## Nb8Fe in Fmmm
r²SCAN results
volume of the conventional unit cell: 615.3 Å³
number of formula units Z: 4

## CaCd2Br6 in P-31m
r²SCAN results
volume of the conventional unit cell: 272.7 Å³
number of formula units Z: 1

## Cu2Si in P-62m
r²SCAN results
volume of the conventional unit cell (Z = 3): 108.4 Å³

## TiNb6Ga in Amm2
r²SCAN results
volume of the conventional unit cell (16 atoms): 280.8 Å³

## Li2Cu in R3m
PW91 results
volume of the conventional unit cell (hexagonal axes): 129.7 Å³
number of formula units Z: 3
volume per atom: 14.41 Å³

## CsCl-type SiRu in Pm-3m
WC results
volume of the conventional unit cell (Z = 1): 24.95 Å³

## MgSn2O4 in Imma
SevenNet-0 (machine-learned potential) results
volume of the conventional unit cell (Z = 4): 396.5 Å³
volume per atom: 14.16 Å³

## CaLa6OsI12 in R-3
r2SCAN+rVV10 results
volume of the conventional unit cell (hexagonal axes): 2493 Å³
number of atoms in the cell: 60